DFT results

| formula | space group | system | theory | remark | result |
|---|---|---|---|---|---|
| Zr4Co4Ge7 (110) | I4/mmm | terminated by a half layer of Ge, with Ge beneath | r2SCAN meta-GGA | - | work function Φ 4.78 eV |
| Ba2Ag2Au | Amm2 | - | r2SCAN meta-GGA | metallic, and in good metals electrons carry most of the heat | B/G 3.66; longitudinal elastic wave velocity (vl) 2.42 km s⁻¹; transverse acoustic velocity 1.08 km s⁻¹; vm 1.22 km s⁻¹; θ_Debye 116 K; minimum lattice thermal conductivity κ_min 0.26 W m-1 K-1 |
| C4H6O7Sr (100) | P2_1 | O-terminated, with a half layer of H and H beneath, from the bulk band edges | HSE06 hybrid DFT | - | valence band maximum below the vacuum level 7.78 eV |
| C12H12Ag2N8Zn | P-42_1c | - | r2SCAN+rVV10 | - | mean Bader effective charge QB of Ag 0.51 e; mean Bader effective charge QB of Zn 1.25 e; mean Bader effective charge QB of C 0.60 e; mean Bader effective charge QB of N -1.33 e; mean Bader effective charge QB of H 0.10 e |
| Co5Ga4Al | P4/mmm | -1.5% uniaxial strain along [110] | r2SCAN+rVV10 | - | energy relative to the unstrained structure 2.253 meV/atom; stress along the uniaxial loading direction (positive for tension) -4.056 GPa |
| ZrGeTe4 | Cmc2_1 | - | r2SCAN + spin-orbit coupling | The undoped crystal's own electrons and holes change the coefficient by 10 μV/K or more up to 10¹⁹ per cm³ at 600 K and up to 10¹⁹ at 900 K, and the second set's often at heavier doping and lower temperature too. Those values, of which some even have their sign reversed, hang on the gap, and on giving electrons and holes the same relaxation time. r2SCAN usually makes a gap too narrow. HSE06 gives these bands a gap of 0.62 eV | intrinsic S at 300 K -40 μV/K; intrinsic S at 600 K -47 μV/K; intrinsic S at 900 K -27 μV/K |
| K3DySi2O7 | P6_3/mcm | 300 K | r2SCAN meta-GGA | - | 100 × F_cubic/F_harmonic at classical thermal displacements 15; 4ph percentage of the scattering rate of heat-carrying modes 23; percentage of lattice thermal conductivity from wave-like tunnelling 50 |
| C18H12F4N2S2 | P2_1/c | - | r2SCAN+rVV10 | - | energy above the hull (EAH) 357 meV/atom; E_coh 5.06 eV per atom; D_calc 1.64 g/cm³ |
| Ca2Bi2Se5 | P-3m1 | substitutional As on the Se site (next to 3 Bi), 5% As doping | r2SCAN meta-GGA | doubtful: the moment doesn't fit the electron count, so bands are partly filled on this k-mesh | total spin moment ms of the cell 0.556 μB; highest spin magnetic moment among all atomic sites 0.109 μB |
| ZnInF3 | Cmcm | - | HSE06 hybrid DFT | - | calculated Eg (direct) 0.61 eV; calculated SOC-corrected band gap 0.58 eV |
| KGa3 | I-4m2 | at 600 K | r2SCAN meta-GGA | - | 50% quantile of the κL-weighted phonon frequency distribution 34 cm^-1; 90% quantile of the κL-weighted phonon frequency distribution 82 cm^-1 |
| Tl2ReTcS4 | P1 | - | r2SCAN+rVV10 | - | V/N 23.7 A^3/atom |
| Mg2Zr3TiC2 | P3m1 | - | r2SCAN meta-GGA | - | d ln M/d ln V -6.95; bulk modulus under hydrostatic loading 91.3 GPa |
| 2H-tungsten ditelluride | - | 300 K | r2SCAN+rVV10 | - | median free path of the heat carriers 120 nm; v_median of heat-carrying phonons 2.1 km s⁻¹; median lifetime of heat-carrying phonons 47 ps |
| antimony selenide | C2/m | interstitial Sb | r2SCAN+rVV10 with HSE06 band edges | further charges may be stable | number of singly occupied orbitals in the +3 charge state 0.00; number of singly occupied orbitals in the +2 charge state 1 |
| chalcopyrite BeSnAs2 | - | 300 K | r2SCAN meta-GGA | - | lattice thermal conductivity (kL) 26 W m-1 K-1; κL (isotopically pure) 28 W m-1 K-1; lattice thermal conductivity at a crystallite size of 100 nm 8.8 W m-1 K-1; thermal diffusivity α (lattice only) 16 mm²/s; CV/V 1.63 MJ/(m³ K); heat-capacity-weighted anharmonic phonon linewidth as a percentage of frequency 0.27 |
| CdNbPt2 | P4/mmm | - | GGA-PBEsol | - | V/N 16.3 A^3/atom |
| zinc pyroarsenate | C2/c | H interstitial, under the most favorable growth conditions for the defect | r2SCAN with HSE06 band edges | - | energy of formation for net charge +1 with the electron chemical potential at the VBM -1.87 eV; energy of formation for net charge -1 with the electron chemical potential at the VBM 5.09 eV |
| Hf0.125Zr0.875SiO4 | I41/amd | random alloy | r2SCAN meta-GGA | - | V/N 10.9 A^3/atom |
| Cs6OTe2 | P-3 | substitutional I on the Te site, substitution level 1/6 | r2SCAN meta-GGA | doubtful: the moment doesn't fit the electron count, so bands are partly filled on this k-mesh | total spin moment ms of the cell 0.749 μB; highest spin magnetic moment among all atomic sites 0.006 μB |
| InGa2BSb4 | R3m | pressure: 4 GPa | r2SCAN meta-GGA | - | V/N 26.0 A^3/atom |
| amorphous Ge41Si25Se29S5 | - | - | r2SCAN+rVV10 | a learned potential made the glass | material density 4.128 g/cm³; Young's modulus 51.154 GPa; mean coordination number 3.317; bond length averaged over all bonds 2.403 Å; formation energy E_f -0.064 eV per atom |
| MgZrCu2 | P63/mmc | - | r2SCAN meta-GGA | - | ρ × λ (worst axis) 16.6 ×10⁻¹⁶ Ω m² |
| 2H-tantalum disulfide | - | substitutional Cl on the S site, substitution level 1/16 | optB88-vdW | doubtful: the cells may differ in a second way, such as a distortion that only some of them made, so their differences needn't come from the stated change | substitution energy -0.59 eV |
| Co4Pt5 | I4/mmm | - | SOGGA11 | doubtful: it includes the strain energy of another functional's geometry | ΔHf -0.13 eV per atom |
| GaAlTe3 | Cc | Si on Ga's site | r2SCAN+rVV10 with HSE06 band edges | further charges may be stable | charge-state transition level (+/-) under the CBM 0.34 eV |
| Rb2PtH4 | P4_2/mnm | holes | r2SCAN + spin-orbit coupling | The holes are so heavy that they may hop rather than move in bands, which the calculation assumes | thermopower S with 1e+18 carriers/cm³ at 300 K 837 μV/K; thermopower S with 1e+19 carriers/cm³ at 300 K 638 μV/K; thermopower S with 1e+20 carriers/cm³ at 300 K 440 μV/K; thermopower S with 1e+21 carriers/cm³ at 300 K 239 μV/K |
| ScAu on top of 6H-SiC(0001) | - | - | r2SCAN with HSE06 band edges | this method failed its lab check | electron barrier height 1.28 eV; hole barrier height 1.63 eV |
| La3AcZr4O14 | R-3m | - | r2SCAN shifted to the HSE06 gap | - | direct-transition absorption onset at α = 1 × 10⁴ cm⁻¹ 5.89 eV; calculated E_onset − Eg 0.24 eV; direct-transition absorption onset at α = 10 × 10⁴ cm⁻¹ 6.39 eV; α_dir(589 nm) 0.00 per μm; ideal solar conversion efficiency of a 0.5 micron thick PV cell without phonon-assisted absorption 0.0 % |
| Zn3BeS4 | R3m | - | r2SCANh | - | V/N 18.3 A^3/atom |
| LaTiSi3 | P6_3/mmc | - | r2SCAN meta-GGA | - | mean Bader effective charge QB of La 1.51 e; mean Bader effective charge QB of Ti 1.21 e; mean Bader effective charge QB of Si -0.91 e |
| aluminum vanadate | P-1 | holes | HSE06 + spin-orbit coupling | The holes are so heavy that they may hop rather than move in bands, which the calculation assumes | thermopower S with 1e+18 carriers/cm³ at 300 K 695 μV/K; thermopower S with 1e+19 carriers/cm³ at 300 K 497 μV/K; thermopower S with 1e+20 carriers/cm³ at 300 K 299 μV/K; thermopower S with 1e+21 carriers/cm³ at 300 K 103 μV/K |